{"formula": "SrSbBi", "sg": "P4/nmm", "xc": "DFT-r2SCAN", "unit cell volume [Å³]": 218.5, "number of atoms in the cell": 6}
{"formula": "Ir2Si3", "sg": "P-3m1", "xc": "DFT-PBEsol", "unit cell volume [Å³]": 72.19, "number of formula units Z": 1}
{"formula": "PdZr2Te4", "sg": "C2/m", "xc": "DFT-r2SCAN", "unit-cell volume [Å³]": 375.5, "number of atoms in the cell": 14}
{"formula": "YGaH4F2", "sg": "I4/mmm", "xc": "DFT-PBEsol", "conventional cell volume (16 atoms) [Å³]": 241.7}
{"formula": "AlB2-type YB2", "sg": "P6/mmm", "xc": "rev-vdW-DF2", "cell volume V (3 atoms) [Å³]": 36.13, "volume per atom [Å³]": 12.04}
{"formula": "orthorhombic NiGe", "sg": "Pnma", "xc": "DFT-PBEsol", "volume of the unit cell (Z = 4) [Å³]": 105.0}
{"formula": "Ge2OF2", "sg": "C2/m", "xc": "DFT (LDA)", "unit cell volume (Z = 4) [Å³]": 289.8}
{"formula": "RuAsSe", "sg": "P2_1", "xc": "r2SCAN-L", "volume of the conventional unit cell (Z = 4) [Å³]": 216.6}
{"formula": "Tl2Hf2MnF14", "sg": "C2/m", "xc": "PBE+U", "unit cell volume (Z = 2) [Å³]": 627.4}
{"formula": "La3Pt", "sg": "P6_3/mmc", "xc": "PET-OMat-S (machine-learned potential)", "unit cell volume (Z = 2) [Å³]": 234.2}
{"formula": "Al2SnSe", "sg": "I-42d", "xc": "DFT-r2SCAN", "cell volume V (16 atoms) [Å³]": 430.6}
{"formula": "Nb3WCo2Si4", "sg": "C2", "xc": "DFT-r2SCAN", "cell volume (Z = 2) [Å³]": 274.3}
{"formula": "Sr3Ta2O8", "sg": "Pm", "xc": "DFT-r2SCAN", "cell volume [Å³]": 198.8, "number of formula units Z": 1}
{"formula": "Na2SnF6", "sg": "P-31m", "xc": "rMS-RPBEl", "cell volume (9 atoms) [Å³]": 134.6}
{"formula": "YAlGe", "sg": "Cmcm", "xc": "DFT-r2SCAN", "unit cell volume (Z = 4) [Å³]": 243.2, "volume per atom [Å³]": 20.27}
{"formula": "WAl", "sg": "Fd-3m", "xc": "DFT-r2SCAN", "unit cell volume (Z = 8) [Å³]": 240.6}
{"formula": "Zn4SSe3", "sg": "P-43m", "xc": "PET-OMAD-S (machine-learned potential)", "unit cell volume [Å³]": 172.3, "number of formula units Z": 1}
{"formula": "BaLa2Ag3", "sg": "P4/mmm", "xc": "DFT-PBEsol", "unit-cell volume [Å³]": 169.1, "number of atoms in the cell": 6}
{"formula": "YAg8In3", "sg": "P3m1", "xc": "DFT-r2SCAN", "unit cell volume [Å³]": 240.4, "number of formula units Z": 1}
{"formula": "CsAu3S2", "sg": "P-3m1", "xc": "r2SCAN+rVV10", "unit cell volume [Å³]": 166.9, "number of atoms in the cell": 6}
{"formula": "NaLiAsPN4", "sg": "I-4", "xc": "PET-MAD-S 1.6 (machine-learned potential)", "unit cell volume (Z = 2) [Å³]": 173.8, "volume per atom [Å³]": 10.86}
{"formula": "Pb3ZrO5", "sg": "P-1", "xc": "r2SCAN+rVV10", "conventional cell volume [Å³]": 628.6, "number of atoms in the cell": 36, "volume per atom [Å³]": 17.46}
{"formula": "Ba2Au3Sc3O8", "sg": "R32", "xc": "DFT-PBE", "conventional cell volume (hexagonal axes) [Å³]": 781.5, "number of formula units Z": 3, "volume per atom [Å³]": 16.28}
{"formula": "Ga2Al2N3P", "sg": "P3m1", "xc": "DFT (LDA)", "unit cell volume [Å³]": 99.89, "number of formula units Z": 1, "volume per atom [Å³]": 12.49}
{"formula": "Ga6N5P", "sg": "P3m1", "xc": "GFN1-xTB (tight binding)", "unit cell volume [Å³]": 176.0, "number of formula units Z": 1}
{"formula": "MgBeTe2", "sg": "P3", "xc": "r2SCAN+rVV10", "unit-cell volume (Z = 19) [Å³]": 2103}
{"formula": "BaNa6P", "sg": "R-3m", "xc": "DFT-r2SCAN", "conventional cell volume (hexagonal axes, Z = 3) [Å³]": 994.8}
{"formula": "In3PAs2", "sg": "P6_3mc", "xc": "GFN1-xTB (tight binding)", "volume of the conventional unit cell [Å³]": 330.3, "number of formula units Z": 2}
{"formula": "Ag2ZnSnSe3Te", "sg": "Cm", "xc": "N12", "unit cell volume [Å³]": 438.0, "number of atoms in the cell": 16, "volume per atom [Å³]": 27.38}
{"formula": "Al2SnOCl6", "sg": "P2_1/c", "xc": "r2SCAN+rVV10", "cell volume [Å³]": 1035, "number of formula units Z": 4}
{"formula": "ZnBeGe2N4", "sg": "I-4", "xc": "DFT-r2SCAN", "conventional cell volume [Å³]": 163.7, "number of atoms in the cell": 16}
{"formula": "RbRh4O8", "sg": "C2/m", "xc": "DFT-r2SCAN", "volume of the unit cell [Å³]": 311.5, "number of formula units Z": 2, "volume per atom [Å³]": 11.98}